First-principles data

| crystal | symmetry | method | result |
|---|---|---|---|
| tetragonal Ag6TaMg | P4/mmm | SevenNet-0 (machine-learned potential) | cell volume V 143.8 Å³; number of formula units Z 1 |
| orthorhombic KSi3As2P | Pbam | r²SCAN | cell volume V 698.9 Å³; number of atoms in the cell 28 |
| orthorhombic NbTaCN | Pmm2 | PET-OMat-S (machine-learned potential) | cell volume V 45.31 Å³; number of atoms in the cell 4 |
| tetragonal Al4Cu | I4/mmm | PBEsol | cell volume V 149.5 Å³; number of atoms in the cell 10; volume per atom 14.95 Å³ |
| tetragonal Co2CaSi2 | I4/mmm | PET-MAD-S 1.6 (machine-learned potential) | cell volume V 147.3 Å³; number of atoms in the cell 10; volume per atom 14.73 Å³ |
| fcc Ti | - | SevenNet-l3i5 (machine-learned potential) | cell volume V (4 atoms) 69.32 Å³ |
| Cs2GeI3Cl | Cmc21 | r2SCAN+rVV10 | cell volume V 1210 Å³; number of formula units Z 4 |
| cubic VAlO4 | F-43m | PBEsol | cell volume V (Z = 4) 508.9 Å³; volume per atom 21.20 Å³ |
| tetragonal SnTi2LaC | P4/mmm | PET-OMat-S (machine-learned potential) | cell volume V (Z = 1) 99.92 Å³; volume per atom 19.98 Å³ |
| hexagonal SnAgZr | P63mc | MACE-MPA-0 (machine-learned potential) | cell volume V 128.2 Å³; number of atoms in the cell 6 |
| LaI3 | Cmcm | rVV10 | cell volume V 631.4 Å³; number of formula units Z 4 |
| tetragonal NiAuFe | I4mm | r²SCAN | cell volume V 80.97 Å³; number of formula units Z 2 |